At the SOGGA level, LuSc3In2N6 (space group P3m1) shows a ΔE_f of -1.29 eV atom⁻¹. According to r²SCAN, V7Fe17Ga4Al4 (space group I4/mmm) has an atomic volume of 12.1 Å3/atom.